{"compound": "PtSe6SnTi", "space_group": "P312", "method": "SCAN+rVV10", "conventional cell volume (Z = 1) [Å³]": 217.3, "volume per atom [Å³]": 24.15}
{"compound": "InBi", "space_group": "P4/nmm", "method": "PET-OMat-S (machine-learned potential)", "conventional cell volume (Z = 2) [Å³]": 125.7}
{"compound": "C9H5F3MoO3", "space_group": "P1", "method": "PET-OMat-S+D3(BJ) (machine-learned potential)", "conventional cell volume (21 atoms) [Å³]": 254.8}
{"compound": "CoKO3Rb", "space_group": "Aem2", "method": "r²SCAN+U", "conventional cell volume [Å³]": 457.0, "number of atoms in the cell": 24}
{"compound": "Cs2NiSe16", "space_group": "P4212", "method": "r²SCAN+rVV10", "conventional cell volume [Å³]": 1162, "number of formula units Z": 2, "volume per atom [Å³]": 30.57}
{"compound": "Er2O7Pd2 pyrochlore", "method": "r2SCAN", "conventional cell volume [Å³]": 1023, "number of atoms in the cell": 88}
{"compound": "BFe14Y2", "space_group": "P42/mnm", "method": "r²SCAN+D3", "conventional cell volume (68 atoms) [Å³]": 902.4}
{"compound": "CuPdZn2", "space_group": "Pmmn", "method": "PBEsol", "conventional cell volume [Å³]": 104.7, "number of atoms in the cell": 8, "volume per atom [Å³]": 13.08}
{"compound": "Hf3SSe5", "space_group": "P31m", "method": "PBE+D3(BJ)", "conventional cell volume (Z = 1) [Å³]": 215.2}
{"compound": "La5PS4", "space_group": "I4/mmm", "method": "r²SCAN+rVV10", "conventional cell volume (20 atoms) [Å³]": 514.2, "volume per atom [Å³]": 25.71}
{"compound": "F4La3LuS4", "space_group": "Imm2", "method": "PBEsol", "conventional cell volume [Å³]": 434.5, "number of formula units Z": 2}
{"compound": "AgCa", "space_group": "Pm-3m", "method": "LDA", "conventional cell volume (Z = 1) [Å³]": 45.58}
{"compound": "HfIn5Y4", "space_group": "P4/mmm", "method": "r2SCAN", "conventional cell volume [Å³]": 254.8, "number of atoms in the cell": 10}
{"compound": "MgAlGe", "space_group": "P4/nmm", "method": "r2SCAN", "conventional cell volume [Å³]": 112.3, "number of atoms in the cell": 6}
{"compound": "Al16As31Ga15Ge2", "space_group": "R3m", "method": "r²SCANh", "conventional cell volume (hexagonal axes) [Å³]": 4381, "number of formula units Z": 3, "volume per atom [Å³]": 22.82}
{"compound": "Th3Ge2", "space_group": "P4/mbm", "method": "PBEsol", "conventional cell volume [Å³]": 255.4, "number of atoms in the cell": 10}
{"compound": "Ag2Al", "space_group": "Cmcm", "method": "PBEsol", "conventional cell volume [Å³]": 192.6, "number of atoms in the cell": 12}
{"compound": "Co3Mn2Ni", "space_group": "Cmmm", "method": "r2SCAN", "conventional cell volume [Å³]": 139.1, "number of atoms in the cell": 12}
{"compound": "Ge3Pb2Si3", "space_group": "Amm2", "method": "PBEsol", "conventional cell volume (16 atoms) [Å³]": 408.7}
{"compound": "KSbSr", "space_group": "F-43m", "method": "PET-OMat-S (machine-learned potential)", "conventional cell volume [Å³]": 521.1, "number of atoms in the cell": 12}
{"compound": "As2Cd2O8Sr", "space_group": "R-3", "method": "r²SCAN+D3(BJ)", "conventional cell volume (hexagonal axes, 39 atoms) [Å³]": 490.5}
{"compound": "Ga3InSSe3", "space_group": "P3m1", "method": "r²SCAN+D3(BJ)", "conventional cell volume [Å³]": 199.2, "number of atoms in the cell": 8}
{"compound": "FSeZn", "space_group": "C2", "method": "r²SCAN+D3(BJ)-ATM", "conventional cell volume [Å³]": 242.2, "number of atoms in the cell": 12}
{"compound": "Al2InN4Sc", "space_group": "P2/m", "method": "PET-OMat-S (machine-learned potential)", "conventional cell volume (8 atoms) [Å³]": 82.57}
{"compound": "AlLi3P2", "space_group": "P-4m2", "method": "r²SCAN+rVV10", "conventional cell volume [Å³]": 91.26, "number of atoms in the cell": 6, "volume per atom [Å³]": 15.21}
{"compound": "rock-salt InN", "method": "LDA", "conventional cell volume [Å³]": 99.18, "number of atoms in the cell": 8}
{"compound": "trirutile O6Sb2Zn", "method": "BLYP", "conventional cell volume [Å³]": 219.6, "number of atoms in the cell": 18}
{"compound": "MgMnO2", "space_group": "Cm", "method": "PET-OMat-S (machine-learned potential)", "conventional cell volume (8 atoms) [Å³]": 106.0}
{"compound": "ScSbO3", "space_group": "C2/m", "method": "PBEsol", "conventional cell volume (20 atoms) [Å³]": 273.2, "volume per atom [Å³]": 13.66}
{"compound": "AlBaCaCu", "space_group": "R3m", "method": "r²SCAN+rVV10", "conventional cell volume (hexagonal axes) [Å³]": 395.6, "number of formula units Z": 3}
{"compound": "Al5As3Bi3In", "space_group": "P3m1", "method": "r2SCAN", "conventional cell volume [Å³]": 339.7, "number of atoms in the cell": 12}
{"compound": "Ni6CdSb", "space_group": "P4/mmm", "method": "r2SCAN", "conventional cell volume [Å³]": 100.4, "number of formula units Z": 1}